First-principles data

Formula; Symmetry; System; Theory; Remark; Result
rock-salt PbTe; Fm-3m; -; r²SCAN + spin-orbit coupling; The undoped crystal's own electrons and holes change the coefficient by 10 μV/K or more up to 10¹⁸ per cm³ at 300 K, up to 10¹⁹ at 600 K and up to 10²⁰ at 900 K, and the second set's often at heavier doping and lower temperature too. Those values hang on the gap, and on giving electrons and holes the same relaxation time. r2SCAN usually makes a gap too narrow. HSE06 gives these bands a gap of 0.20 eV; "undoped Seebeck coefficient (300 K) -30 μV/K; undoped Seebeck coefficient (600 K) -17 μV/K; undoped Seebeck coefficient (900 K) -1 μV/K"
epsilon-diiron nitride; -; dilute solid solution of nickel; DFT (r2SCAN); "it replaces Fe; with a chemical potential of -0.04 eV for the replaced atom"; heat of solution from its element 0.12 eV
Ca9O2F14; #147; -; DFT (r2SCAN); -; highest polar longitudinal frequency 569 cm-1
GaN–a-Al0.9Be0.1O1.24N0.14 interface; -; -; r²SCAN with hybrid band edges; "a learned potential made the glass; this method failed a lab check: barrier for electrons"; electron barrier 2.206 eV
CsAgBiCl6; #5; -; r²SCAN+rVV10; -; "hole mass (along b) 14 m_e; hole mass (at 2° from the normal to the bc plane) 17 m_e"
Ce4HfO10; #166; -; DFT (r2SCAN); -; "energy above hull 38 meV/atom; cohesive energy 7.07 eV/atom; density 7.74 g/cm³; formation energy with spin-orbit coupling -3.699 eV/atom"
MgRh2Zn2; #127; -; DFT (r2SCAN); -; "unscreened plasma energy of free electrons 3.13 eV; least unscreened plasma energy over polarisations 2.70 eV; lowest plasmon 15.08 eV; plasmonic quality −ε1/ε2 at 633 nm 0.20; sunlight absorbed by an opaque piece 41 %; daylight through a 10 nm film 30 %"
C6H4CuN2O10; #15; -; r²SCAN+rVV10; -; site moments (Cu) 0.72 μB
calcium tartrate; #15; V_H defect, on the 8f position with (x, y, z) = (0.23, 0.22, 0.89); r²SCAN+rVV10 with HSE06 band edges; -; "unpaired electrons (charge +1) 0.00; unpaired electrons (charge 0) 1; unpaired electrons (charge -1) 0.00"
CoNi2Pt3; #65; -; DFT (r2SCAN); -; "field gradient Vzz (Co) -4.91 ×10²¹ V/m²; quadrupole coupling size (Co) 49.9 MHz; highest NQR line (Co) 10.7 MHz"
Li4CaO3; #166; -; DFT (r2SCAN); -; volume 9.5 Å³/atom
La2ScVS6; #14; -; DFT (r2SCAN); -; "energy above hull 14 meV/atom; cohesive energy 5.55 eV/atom; density 4.30 g/cm³"
Cu2InAlSe2S2; #5; -; r²SCAN shifted to the HSE06 gap; -; "refractive index at long wavelengths 2.61; electronic permittivity 6.82; refractive index at 589 nm 2.90; birefringence at long wavelengths 0.026; birefringence at 589 nm 0.061; onset of direct absorption at 1 per μm 1.77 eV"
Rb3CuHg2F9; #12; -; DFT (r2SCAN); -; magnetic moment 0.00 μB/atom
SrMgTe2; #166; -; r²SCAN+rVV10; -; "rms displacement along one axis at 298 K (Sr) 0.110 Å; rms displacement along one axis at 298 K (Mg) 0.132 Å; rms displacement along one axis at 298 K (Te) 0.103 Å"
Rb2Zn3SiP4; #21; -; DFT (r2SCAN); -; electron effective mass 0.29 m_e
C4H5F2NO2; #14; -; r²SCAN+rVV10; -; "electron density of states mass 4.0 m_e; effective density of conduction states at 300 K 2e+20 per cm³; distance to the next conduction band 0.00 eV; hole mass 11 m_e; hole density of states mass 11 m_e; effective density of valence states at 300 K 9.7e+20 per cm³"
Tl3AgMn2Se6; #12; -; DFT (r2SCAN); -; "mean Bader basin volume (Tl) 27.6 Å³; mean Bader basin volume (Ag) 18.8 Å³; mean Bader basin volume (Mn) 11.4 Å³; mean Bader basin volume (Se) 27.2 Å³"
Mg2GaSbN4; #31; -; DFT (r2SCAN); -; "density 4.79 g/cm³; energy above competing phases 0 meV/atom; cohesive energy 4.06 eV/atom"
Ag2In2GeS6; #9; -; DFT (r2SCAN); -; magnetic moment 0.00 μB/atom
Co7Ni; #225; -; DFT (r2SCAN); -; "largest atomic moment 1.98 μB; magnetisation 1.85 T; size of the spin polarisation at Fermi level 68 %; lead of parallel spins over the best other order 117 meV per magnetic atom"
CsTlBe2F8; #12; -; DFT (r2SCAN); -; formation energy -2.94 eV/atom
Cu3Ag; #12; -; DFT (r2SCAN); -; "unscreened plasma energy of free electrons 8.72 eV; least unscreened plasma energy over polarisations 8.38 eV; plasmonic quality −ε1/ε2 at 633 nm 1.7; sunlight absorbed by an opaque piece 18 %; daylight through a 10 nm film 44 %; width of hyperbolic range 0.00 eV"
Y4Ga12Ge; #229; -; DFT (r2SCAN); -; volume 19.4 Å³/atom